DFT results

We ran DFT-r2SCAN on Zr4NiZn3 (P4/mmm) and found that its E_f is -0.31 eV atom⁻¹. When C30H26CuN4O4 (P-1) is calculated with r2SCAN+rVV10, the E_f is -0.15 eV atom⁻¹. We ran MS0 on Hf2CuNi (Amm2) (remark: doubtful: it includes the strain energy of another functional's geometry) and found that its E_f is -0.32 eV atom⁻¹. We ran SOGGA on MgLa3Al2 (P-3m1) (remark: doubtful: it includes the strain energy of another functional's geometry) and found that its E_f is -0.24 eV atom⁻¹. When Pu3Cl7F (Cm) is calculated with r2SCAN+rVV10, the E_f is -2.55 eV atom⁻¹. When LiMn3(HPO4)2(PO4) (C2/c) is calculated with r2SCAN+U, the E_f is -2.28 eV atom⁻¹. We ran r2SCAN+U on K2UBr2Cl4 (C2/m) and found that its E_f is -2.08 eV atom⁻¹. We ran r2SCAN+U on MnP3O9 (P-1) and found that its E_f is -2.29 eV atom⁻¹. We ran DFT-r2SCAN on Y3Pd3Ga (C2/m) and found that its E_f is -0.89 eV atom⁻¹. When Ba2MnZrO6 (Fm-3m) is calculated with r2SCAN+U, the E_f is -3.09 eV atom⁻¹. When Gd3Al5O12 (Ia-3d) is calculated with DFT-r2SCAN, the E_f is -3.52 eV atom⁻¹. When Pb2TiSiO6 (P4/mmm) is calculated with SCAN (remark: doubtful: it includes the strain energy of another functional's geometry), the E_f is -2.29 eV atom⁻¹. When Ga4Al2P3As3 (P-4m2) is calculated with PBEsol+D3(BJ) (remark: doubtful: it includes the strain energy of another functional's geometry), the E_f is -0.35 eV atom⁻¹. We ran r2SCAN+rVV10 on Ca3AsBr3 (Pm-3m) and found that its E_f is -2.05 eV atom⁻¹. When In3Ga2As2Bi3 (R3m) is calculated with GAM, the E_f is -0.01 eV atom⁻¹. When Rb3GeTe3 (C2/c) is calculated with r2SCAN+rVV10, the E_f is -0.97 eV atom⁻¹.